{"compound": "LaSbS₂F₂", "space_group": "Pmn2₁", "system": "biaxially strained by +2.25% in the (001) plane, cell otherwise fixed", "method": "HSE06", "calculated bandgap [eV]": 2.42}
{"compound": "CaFe2O4-type BaGd₂O₄", "method": "r2SCAN shifted to the HSE06 gap", "photon energy hν at the 1 per micron onset of direct absorption [eV]": 4.99, "calculated optical absorption onset relative to Eg [eV]": 0.31, "photon energy hν at the 10 per micron onset of direct absorption [eV]": 5.91, "direct-transition absorption coefficient α(589 nm) [per μm]": 0.00, "photovoltaic efficiency limit of a 0.5 μm film from direct optical transitions [%]": 0.0}
{"compound": "Zr₃Au₅", "space_group": "P4/mmm", "method": "r2SCAN", "volume [Å³ per atom]": 19.1}
{"compound": "CeAuZn", "space_group": "Pnma", "method": "r2SCAN", "electronic density of states at the Fermi level N(EF) [per eV per atom]": 0.58}
{"compound": "CaCuNiP2", "space_group": "I-4m2", "method": "HSE06", "wavenumber of the lowest-lying optical phonon at the Brillouin zone centre (negative if imaginary) [cm^-1]": 116.5}
{"compound": "Rh₃Zn₅", "space_group": "Cmmm", "method": "r2SCAN", "NN Rh–Zn separation [Å]": 2.52, "nearest-neighbour Zn–Zn distance [Å]": 2.58}
{"compound": "VW6Mo5", "space_group": "Immm", "method": "r2SCAN", "interband imaginary permittivity ε″ at 3 eV": 24, "interband imaginary permittivity ε″ at 5 eV": 24}
{"compound": "Mn2CrAl", "space_group": "Fm-3m", "method": "r2SCAN", "NN Mn–Al separation [Å]": 2.66, "NN Mn–Cr separation [Å]": 2.66}